Simulation summary

Within r2SCAN+rVV10 with dielectric-dependent hybrid r2SCAN band edges, aluminum arsenide (110)/Ga<sub>2</sub>AsP(100) [zincblende (110)] (remark: not checked against measurements) is found to have a valence-band edge of AlAs above that of Ga<sub>2</sub>AsP of -0.41 eV and a conduction-band edge of AlAs above that of Ga<sub>2</sub>AsP of -0.01 eV. zinc germanium phosphide (101)/beryllium telluride (110) was studied in r2SCAN+rVV10 with HSE06 band edges, where its valence-band edge of ZnGeP<sub>2</sub> above that of BeTe equals -0.02 eV and its conduction-band edge of ZnGeP<sub>2</sub> above that of BeTe equals -0.53 eV. barium fluoride (110)/indium niobate (110), lattice match 2 was studied in r2SCAN+rVV10 with HSE06 band edges, where its valence-band edge of BaF<sub>2</sub> above that of InNbO<sub>4</sub> equals -2.23 eV and its conduction-band edge of BaF<sub>2</sub> above that of InNbO<sub>4</sub> equals 1.73 eV. Fm-3m LiCl(100) on Fm-3m LiI(110) was studied in r2SCAN+rVV10 with HSE06 band edges, where its valence-band edge of LiCl above that of LiI equals -2.43 eV and its conduction-band edge of LiCl above that of LiI equals 0.495 eV.